orthorhombic Ca2Au5Zn4 [Immm] was studied in r²SCAN, where its avg. Bader charge (Ca) equals 1.45 e, its avg. Bader charge (Au) equals -0.79 e and its avg. Bader charge (Zn) equals 0.27 e.
monoclinic Ag2SiSe3 [Cc] was studied in r²SCAN+rVV10 (remark: without LO-TO splitting), where its highest phonon wavenumber at q = 0 (without LO–TO splitting) equals 460 cm-1.
Within r²SCAN+rVV10, C2H5CuO4P [P21/c] is found to have an effective electron mass in the c direction of 42 m₀.
Within HSE06, CsVP2S7 [C2] is found to have an electronic part of the relative permittivity (εel) of 4.47, a refractive index of 2.11, a birefringence Δn of 0.480, a R (below Eg) of 0.128 and an electronic polarisability of 36.8 Å³ per formula unit.
Within r²SCAN+rVV10, an YIr2(111)/WSi2(110) junction is found to have an interface separation energy of 3.98 J m⁻², a smallest cross-interface atomic separation of 2.38 Å and a work function of YIr2 minus that of WSi2 of -0.76 eV.
trigonal Mg2Al2S2Se3 [P-3m1] was studied in rVV10, where its E_f equals -1.20 eV per atom.
Within r²SCAN, a (132) slab of orthorhombic Cu6Al5 [Cmm2] is found to have a surface formation energy of 1.31 J m⁻².
Within r²SCAN+rVV10, rhombohedral Cs3CaIn3I8 [R-3m] is found to have a convex hull distance ΔE_hull of 75 meV per atom, an atomisation energy per atom of 2.84 eV per atom, a density of 3.97 g/cm3 and a spin-orbit-corrected formation energy per atom of -1.218 eV per atom.
Electrons in monoclinic NaY(PO4)F [C2/m] was studied in r²SCAN + spin-orbit coupling, where its thermopower S with 1e+18 carriers/cm³ at 300 K equals -409 uV/K, its thermopower S with 1e+19 carriers/cm³ at 300 K equals -218 uV/K and its thermopower S with 1e+20 carriers/cm³ at 300 K equals -74 uV/K.
Within r²SCAN+rVV10, monoclinic BaS2F10 [C2/c] (remark: without LO-TO splitting) is found to have a highest phonon wavenumber at q = 0 (without LO–TO splitting) of 811 cm-1.
Within r²SCAN+U, triclinic NiTeO2 [P1] is found to have a me* (10° from [1−10]) of 2.0 m₀, a me* (9° from [111]) of 7.4 m₀ and an electron effective mass in a direction tilted 20 degrees from the perpendicular to the ab plane of 16 m₀.
Within PET-MAD-S 1.6+D3(BJ) (machine-learned potential), triclinic Te2O3F2 [P-1] ((001) in-plane biaxial strain of +2%) is found to have a volume per atom of 14.6 Å^3/atom.